Calculated properties

Calculations on FrGdTe4 (#125) with r2SCAN+rVV10 yield a Néel temperature of 2.8 K, a mean-field ordering temperature of 7.3 K, a Curie–Weiss θ of -16 K, a width of the magnon spectrum of 0.85 meV and a maximum magnon propagation speed of 0.62 km/s.

Calculations on pyrite-type MgSe2 with r2SCAN+rVV10 yield a ΔH_f of -1.00 eV atom⁻¹.